First-principles data

When La4CuSb4 in I-42m (elements: metals) is calculated with r2SCAN (remark: another defect is cheaper), the energy of the cheapest swap of two unlike atoms is 5.58 eV.